First-principles data

CuGe$_{2}$ (Fmmm, No. 69) by DFT (PBEsol) => cell volume 376.2 Å³, number of atoms in the cell 24
ordered K$_{0.625}$Na$_{0.375}$Ta$_{0.625}$Nb$_{0.375}$O$_{3}$ (P1, No. 1) by DFT (r2SCAN) => cell volume (40 atoms) 505.6 Å³
BiIn$_{2}$LaTe$_{4}$ (P2/m, No. 10) by DFT (PBEsol) => cell volume (Z = 1) 269.1 Å³
Si$_{5}$C$_{7}$ (Cm, No. 8) by DFT (r2SCAN) => cell volume 252.0 Å³, number of atoms in the cell 24, volume per atom 10.50 Å³
NiAl3 (R-3m) by DFT-LDA => cell volume (hexagonal axes) 163.4 Å³, number of formula units Z 3
WCuO$_{4}$ (P$\bar{1}$, No. 2) by DFT (PBE) => cell volume (Z = 2) 142.4 Å³
K$_{2}$CsAs$_{7}$ (P2$_{1}$, No. 4) by DFT (r2SCAN) => cell volume 708.6 Å³, number of atoms in the cell 20
Ru$_{2}$FeLaSr$_{2}$O$_{9}$ (P$\bar{3}$m1, No. 164) by DFT (r2SCAN) => cell volume 182.6 Å³, number of formula units Z 1, volume per atom 12.17 Å³
BaTa2Se6 (C2/m) by DFT (PBEsol) => cell volume 537.2 Å³, number of formula units Z 2, volume per atom 29.85 Å³
SnScRbCl$_{6}$ (P312, No. 149) by r²SCAN+rVV10 => cell volume (Z = 1) 286.5 Å³
Zr$_{3}$CN$_{2}$ (C2/m, No. 12) by DFT (r2SCAN) => cell volume (24 atoms) 297.4 Å³, volume per atom 12.39 Å³
Ga$_{2}$Nb (P6/mmm, No. 191) by PET-MAD-S 1.6 (machine-learned potential) => cell volume (Z = 1) 47.51 Å³
rhombohedral CsGeCl$_{3}$ (R3m, No. 160) by rSCAN => cell volume (hexagonal axes) 475.0 Å³, number of atoms in the cell 15
Pu$_{2}$CaB$_{10}$O$_{19}$ (C2, No. 5) by r²SCAN+U => cell volume (64 atoms) 647.7 Å³
InLi$_{3}$Na$_{2}$O$_{4}$ (C2, No. 5) by DFT (r2SCAN) => cell volume (20 atoms) 246.0 Å³
ZnLa (Pm$\bar{3}$m, No. 221) by DFT (PBE) => cell volume (2 atoms) 53.10 Å³, volume per atom 26.55 Å³
V2SnO6 (Cm) by DFT (PBEsol) => cell volume 200.4 Å³, number of atoms in the cell 18, volume per atom 11.13 Å³
In$_{23}$Sc$_{8}$Li (P4/mmm, No. 123) by DFT (r2SCAN) => cell volume (32 atoms) 714.9 Å³
NaSrHgBi (F-43m) by DFT (PBEsol) => cell volume 471.9 Å³, number of formula units Z 4
ZnFe$_{2}$RuC (P4/mmm, No. 123) by TM => cell volume (5 atoms) 56.67 Å³
InPd$_{2}$Lu$_{2}$ (P4/mbm, No. 127) by PET-OMat-S (machine-learned potential) => cell volume (10 atoms) 211.7 Å³, volume per atom 21.17 Å³
GaNi$_{6}$Tc (P4/mmm, No. 123) by DFT (PBEsol) => cell volume (Z = 1) 88.88 Å³
Al$_{5}$PAsSb$_{3}$ (R3m, No. 160) by PET-OMat-S (machine-learned potential) => cell volume (hexagonal axes) 805.9 Å³, number of formula units Z 3
FeCoF6 (R-3) by CHGNet 0.3.0 (machine-learned potential) => cell volume (hexagonal axes, Z = 3) 313.4 Å³
AuGe$_{2}$O$_{6}$B (C2/c, No. 15) by DFT (r2SCAN) => cell volume (Z = 8) 948.8 Å³
Ga$_{12}$PtCa$_{2}$ (P4/mmm, No. 123) by DFT (r2SCAN) => cell volume 289.2 Å³, number of atoms in the cell 15
Sm5V2O12 (C2/m) by r²SCAN+U => cell volume (Z = 2) 514.9 Å³
NaAsF$_{6}$ (P312, No. 149) by DFT (r2SCAN) => cell volume (Z = 1) 106.5 Å³
ferroelectric NbLiO$_{3}$ by BLYP => cell volume (hexagonal axes) 336.0 Å³, number of atoms in the cell 30, volume per atom 11.20 Å³
NbTi$_{3}$C$_{4}$ (P$\bar{4}$3m, No. 215) by GFN1-xTB (tight binding) => cell volume (Z = 1) 95.89 Å³
FeMnO$_{2}$ (P$\bar{4}$m2, No. 115) by r²SCAN+U => cell volume 50.44 Å³, number of formula units Z 1
Ga$_{5}$InSb$_{3}$As$_{3}$ (P3m1, No. 156) by DFT (r2SCAN) => cell volume 321.2 Å³, number of atoms in the cell 12